Simulation summary

Cu2Al (Cmmm) was studied in r2SCAN, where its lowest optical phonon at the zone centre (negative if imaginary) equals 110.8 cm⁻¹.